Task: estimate the r²SCAN result for ZnIr₆Rh₅ (space group #71).
Answer: colour CIELAB (L*) 91, colour CIELAB (a*) 0.00, colour CIELAB (b*) 2 and colour CIELAB (C*) 2

Q: What does r²SCAN give for GaIn₂Rh₂ (space group #127)?
A: The interband ε2 (3 eV) is 9.8 and the interband ε2 (5 eV) is 12.

Q: What does r²SCAN give for Ta₂Hf₆BaSb₄S₂₄ (space group #2)?
A: The flatness of the equilibrium shape is 2.48, the share of the equilibrium shape on its main form of face is 58 % and the mean surface energy of the equilibrium shape is 0.16 J/m².

Q: What does r²SCAN+rVV10 give for SnOHBr (space group #12)?
A: The field gradient Vzz (Sn) is -15.6 ×10²¹ V/m², the field gradient's asymmetry (Sn) is 0.22, the field gradient Vzz (O) is 9.87 ×10²¹ V/m², the field gradient's asymmetry (O) is 0.29, the quadrupole coupling size (O) is 6.11 MHz and the highest NQR line (O) is 1.80 MHz.

Task: estimate the r²SCAN result for K₄SiCN₄ (space group #12).
Answer: lattice constant a 12.12 Å, lattice constant b 5.774 Å, lattice constant c 5.752 Å, density 2.097 g/cm³, mean distance to the nearest neighbour 1.953 Å and β of the conventional cell 96.54 °

Task: estimate the r²SCAN result for IrSi₆₄ (space group #166).
Answer: bulk modulus 97 GPa

Q: What does r²SCAN give for In₂Hf₈C₃N₃ (space group #164)?
A: The field gradient Vzz (In) is -23.3 ×10²¹ V/m², the field gradient's asymmetry (In) is 0.00, the quadrupole coupling size (In) is 434 MHz and the highest NQR line (In) is 72.4 MHz.

Task: estimate the r²SCAN result for the (103) surface of beta-BaZn2As2 (space group I4/mmm) (ending in Zn over As).
Answer: tensile surface stress averaged over directions 0.8 N/m

Task: estimate the GGA-PBEsol result for FeMn₂Ge₃ (space group #65).
Answer: volume 14 Å³ per atom

Q: What does r²SCAN with HSE06 band edges give for a silver vacancy in AlAgO₂ (space group #33) (in equilibrium with the phases into which the crystal would decompose) (remark: further charges may be stable)?
A: The formation energy with Fermi level at valence band top (charge 0) is 1.04 eV and the formation energy with Fermi level at valence band top (charge -1) is 2.24 eV.

Task: estimate the r²SCAN+rVV10 result for a-Si₀.₃₉Zr₀.₃₁Ta₀.₃O₂.₁₅ (remark: a learned potential made the glass; this method failed its lab check; its conductivities tend to be low).
Answer: Allen-Feldman thermal conductivity (600 K) 0.829 W/(m K)

Q: What does r²SCAN give for Ni₄Co₃Zr₂ (space group #69)?
A: The states at the Fermi level is 0.61 per eV per atom.